formula, symmetry, functional, result
sodium protactinium vanadium telluride (Na3PaV2Te6), C2/m, r2SCAN+rVV10, magnetization 0.21 T
YScMg2 intermetallic, P4/mmm, r2SCAN meta-GGA, magnetization 0.028 T; electron spin polarisation at εF -9 %
V4O3F9, P1, r2SCAN+U, magnetization 0.17 T
TlNiP3O9, R3, r2SCAN+U, magnetization 0.11 T
Cr2TeSe2, Immm, r2SCAN meta-GGA, magnetization 0.60 T; electron spin polarisation at εF 100 %
scandium niobium oxide (Sc6NbO12), R-3, r2SCAN meta-GGA, magnetization 0.054 T; electron spin polarisation at εF -92 %
1T-LiTiS2, P-3m1, r2SCAN meta-GGA, magnetization 0.16 T; electron spin polarisation at εF 37 %
TlCoOsO6, P312, r2SCAN+U, magnetization 0.11 T; electron spin polarisation at εF 54 %
Ca(BF4)3, P63/m, r2SCAN meta-GGA, magnetization 0.058 T; electron spin polarisation at εF -100 %
Li2Mn3GeO8, C2/m, r2SCAN+U, magnetization 0.25 T
Na2RhH2F8, C2/m, r2SCAN meta-GGA, magnetization 0.080 T
Fe2NiPt5, Pbam, r2SCAN meta-GGA, magnetization 1.03 T; electron spin polarisation at εF -37 %